Calculated properties

NiC2O4 (P21/c) by r2SCAN+U → conventional cell volume (Z = 2) 137.6 Å³, volume per atom 9.830 Å³
SnGe2SiO8 (C2) by GGA-PBEsol → conventional cell volume (24 atoms) 366.9 Å³, volume per atom 15.29 Å³
PtNiGeSi (Pm) by GGA-PBE → conventional cell volume 117.1 Å³, number of atoms in the cell 8
ScCuO2 (P-421m) by r2SCAN+D3(BJ) → conventional cell volume 86.07 Å³, number of formula units Z 2
LaRuCuSn2 (P4/nmm, no. 129) by r2SCAN meta-GGA → conventional cell volume 218.7 Å³, number of formula units Z 2
fcc Fe23B6 by r2SCAN meta-GGA → conventional cell volume (116 atoms) 1213 Å³, volume per atom 10.46 Å³
Zr2Ti3Ge4 (P21/c, no. 14) by r2SCAN meta-GGA → conventional cell volume 307.2 Å³, number of atoms in the cell 18
Hf5Bi4 (I4/m, no. 87) by r2SCAN meta-GGA → conventional cell volume 471.5 Å³, number of atoms in the cell 18
Cs2K2ZnP2 (R-3m, no. 166) by HSE06 hybrid DFT → conventional cell volume (hexagonal axes) 823.8 Å³, number of formula units Z 3
TiCoSi4 (R-3m) by SevenNet-l3i5 (machine-learned potential) → conventional cell volume (hexagonal axes, Z = 3) 264.4 Å³
TiZrTaSe6 (P3m1, no. 156) by DFT-LDA → conventional cell volume (Z = 1) 188.7 Å³, volume per atom 20.97 Å³
Li2In2GeSe6 (Cc, no. 9) by GGA-PBEsol → conventional cell volume (Z = 4) 1119 Å³